Compound; Space group; Functional; Remark; B/G ratio; Longitudinal acoustic velocity [km/s]; Shear-wave speed c_s [km/s]; Mean sound velocity v_m [km/s]; Debye temperature [K]; κ_min [W m⁻¹ K⁻¹]
PdPt9Zn2; No. 123; r²SCAN; metallic, and in good metals electrons carry most of the heat; 3.23; 4.29; 2.01; 2.26; 273; 0.76
LiMg3(PO4)(P2O7); Pnma; r²SCAN; -; 1.65; 7.58; 4.39; 4.87; 652; 1.8
La2Ir2Ga; No. 15; r²SCAN; metallic, and in good metals electrons carry most of the heat; 4.10; 3.57; 1.53; 1.73; 183; 0.47
BaSr2Pd2; P4/mbm; r²SCAN; metallic, and in good metals electrons carry most of the heat; 1.86; 3.12; 1.74; 1.94; 183; 0.37